First-principles data

compound	symmetry	case	theory	result
Sc3Cu2Au	P-3m1	-	DFT-r2SCAN	resistivity times mean free path along worst axis 13.1 ×10⁻¹⁶ Ω m²
ordered W<sub>0.5</sub>Mo<sub>0.5</sub>O<sub>3</sub>	Amm2	electrons as charge carriers	r²SCAN + spin-orbit coupling	Seebeck coefficient at 300 K (doping 1e+18 per cm³) -508 μV/K; Seebeck coefficient at 300 K (doping 1e+19 per cm³) -322 μV/K; Seebeck coefficient at 300 K (doping 1e+20 per cm³) -184 μV/K; Seebeck coefficient at 300 K (doping 1e+21 per cm³) -50 μV/K